DFT-HSE06 run on amorphous Si2N2O, P_Si, average over sites (remark: this method missed its lab check in oxides; a learned potential made the glass) finished: vertical level above valence band (charge 0 to +1) = 0.94 eV, vertical level below conduction band (charge 0 to +1) = 3.75 eV, vertical level above valence band (charge 0 to -1) = 4.20 eV, vertical level below conduction band (charge 0 to -1) = 0.49 eV, vertical level above valence band (charge -1 to 0) = 1.05 eV, vertical level below conduction band (charge -1 to 0) = 3.64 eV